Calculated properties

Compound, Space group, Functional, "Critical temperature T_c (Coulomb pseudopotential μ* = 0.10, 4f moments excluded) [K]", "Critical temperature T_c (Coulomb pseudopotential μ* = 0.16, 4f moments excluded) [K]"
neodymium iridium silicide (NdIrSi₃), I4mm, r2SCAN meta-GGA, 1.4, 0.29